Pb(111) on K-ended KMgF3(001) (cubic perovskite structure) by r2SCAN+rVV10 → interlayer distance at the interface 3.50 angstrom
Sn (100)/YPO₄ (100) by r2SCAN+rVV10 → interlayer distance at the interface 2.45 angstrom
In (101)/CaWO₄ (112) by r2SCAN+rVV10 → interlayer distance at the interface 1.94 angstrom
Rh (111)/BaO (001) by r2SCAN+rVV10 → interlayer distance at the interface 2.37 angstrom
Cd(0001) on SiO2(001) (α-cristobalite structure) by r2SCAN+rVV10 → interlayer distance at the interface 1.63 angstrom
1L InSe on a NbN (100) electrode by r2SCAN+rVV10 (remark: the sheet didn't stay whole) → equilibrium interlayer distance d_eq 2.77 angstrom, WF of the contact 3.18 eV, change in vacuum level upon adsorption of the 2D material 1.29 eV
TiAl (101)/rock salt-structured TaN (110) by r2SCAN+rVV10 → interlayer distance at the interface 2.07 angstrom
Ta (110)/K-terminated KMgF₃ (001) by r2SCAN+rVV10 → interlayer distance at the interface 2.53 angstrom
Ir (111)/β-silicon nitride-structured Si₃N₄ (0001) by r2SCAN+rVV10 → interlayer distance at the interface 1.73 angstrom
Pd(111) on LaGaO3(120) (orthorhombic perovskite structure) by r2SCAN+rVV10 → interlayer distance at the interface 1.85 angstrom
Pd (111)/Ti-terminated PbTiO₃ (100) by r2SCAN+rVV10 → interlayer distance at the interface 2.19 angstrom
Cu(001) on PbF2(110) (fluorite structure) by r2SCAN+rVV10 → interlayer distance at the interface 2.30 angstrom